At the DFT-r2SCAN level, Sb-doped Pd3Sn (Sb on 1/5 Sn sites) shows a relative volume of formation of -12.22 %, a formation enthalpy of -0.5149 eV/atom and an energy above competing phases of 0.0047 eV/atom.

At the DFT-r2SCAN level, NiBi2 with Pt on 2 of 8 Ni sites shows a relative volume of formation of -13.45 %, a formation enthalpy of -0.0307 eV/atom and an energy above competing phases of 0.0383 eV/atom.